Compound  Symmetry  Theory  Bulk modulus [GPa]  observed
antimony(III,V) oxide  Pna21  r2SCAN meta-GGA  106  bulk modulus = 143 GPa (α)
NbIn2  P4/mmm  PET-MAD-S 1.6 (machine-learned potential)  95  -